Computed values

1. zirconium disulfide/molybdenum ditelluride bilayer: r²SCAN+rVV10 with HSE06 band edges (remark: unreliable, as it has next to no gap) conduction band offset (ZrS₂ relative to MoTe₂) -1.117 eV
2. Mo₀.₅W₀.₅Se₂/WTeS bilayer: r²SCAN+rVV10 with HSE06 band edges conduction band offset (Mo₀.₅W₀.₅Se₂ relative to WTeS) 0.687 eV